Computed values

[PET-OMat-S (machine-learned potential)] Fe3Se4 [C2/m]: unit cell volume = 230.8 Å³, number of atoms in the cell = 14
[rev-vdW-DF2] neodymium orthophosphate (NdPO4) [P21/c]: unit cell volume = 295.2 Å³, number of atoms in the cell = 24
[rSCAN] AsAlNSb [R3m]: unit cell volume (hexagonal axes) = 246.4 Å³, number of atoms in the cell = 12
[PBEsol] Ti6Co5Cu intermetallic [Immm]: unit cell volume (24 atoms) = 309.5 Å³
[r2SCAN] Sr2BC3N3 [Cm]: unit cell volume (Z = 2) = 301.1 Å³
[r2SCAN] TiZr2Ge3N8 [P21/m]: unit cell volume (Z = 2) = 341.9 Å³
[r2SCAN+rVV10] potassium thallium ruthenium bromide K2TlRuBr6 [P-1]: unit cell volume = 323.1 Å³, number of atoms in the cell = 10
[r2SCAN] BeZn2Te3 [P3m1]: unit cell volume (Z = 1) = 159.6 Å³, volume per atom = 26.60 Å³
[r2SCAN] RbAgH2 [I-42d]: unit cell volume = 279.5 Å³, number of formula units Z = 4
[SevenNet-0+D3(BJ) (machine-learned potential)] cesium cadmium sulfide Cs2CdS2 [Ibam]: unit cell volume = 682.5 Å³, number of atoms in the cell = 20
[PBEsol] indium gallium aluminum arsenide InGa5Al2As8 [R3m]: unit cell volume (hexagonal axes) = 1122 Å³, number of formula units Z = 3, volume per atom = 23.38 Å³
[r2SCAN+rVV10] Zn3CdSTe3 [R3m]: unit cell volume (hexagonal axes) = 653.3 Å³, number of formula units Z = 3
[PBE] Hf2Ti3Ni3Ga intermetallic [P63/mcm]: unit cell volume = 288.7 Å³, number of atoms in the cell = 18, volume per atom = 16.04 Å³
[r2SCAN+rVV10] titanium niobium sulfide Ti7NbS24 [Cm]: unit cell volume (Z = 2) = 1192 Å³
[SevenNet-l3i5 (machine-learned potential)] zirconium gallium nitride Zr2GaN [R3m]: unit cell volume (hexagonal axes) = 193.9 Å³, number of formula units Z = 3
[PET-OMat-S (machine-learned potential)] cobalt monoxide (CoO) [Cmc21] (remark: doubtful): unit cell volume = 98.56 Å³, number of atoms in the cell = 8